Computed values

We ran DFT-HSE06 on LiNaO₄Zn₃ [Cm] and found that its computed bandgap is 3.13 eV.
When S₆SbY₃ [Cmc2₁] is calculated with DFT-r2SCAN, the computed bandgap is 1.24 eV.